First-principles data

| crystal | symmetry | theory | result |
|---|---|---|---|
| ReRuSi2 | Fm-3m | GGA-PBEsol | unit cell volume (Z = 4) 202.7 Å³ |
| K2Ni2C6O15 | R-3c | r²SCAN+U | unit cell volume (hexagonal axes) 1978 Å³; number of atoms in the cell 150; volume per atom 13.19 Å³ |
| CdHg5S3Te3 | P3m1 | Stillinger-Weber (force field) | unit cell volume 348.9 Å³; number of formula units Z 1; volume per atom 29.08 Å³ |
| Ta7NbPt2 | Amm2 | GGA-PBEsol | unit cell volume 341.3 Å³; number of atoms in the cell 20; volume per atom 17.07 Å³ |